Cu₂NiSnSe₄ (C2) by r²SCAN -> minimum Ni–Se interatomic distance 2.38 Å, minimum Cu–Se interatomic distance 2.39 Å, minimum Sn–Se interatomic distance 2.60 Å
Ni2CuZn9 (P-1) by r²SCAN -> minimum Ni–Zn interatomic distance 2.45 Å, minimum Cu–Zn interatomic distance 2.51 Å
NaLaEuH6 (P3) by r²SCAN -> minimum Na–H interatomic distance 2.33 Å, minimum Eu–H interatomic distance 2.39 Å, minimum La–H interatomic distance 2.41 Å
CePd2In4 (Pnma) by r²SCAN -> minimum Pd–In interatomic distance 2.72 Å, minimum Ce–In interatomic distance 3.26 Å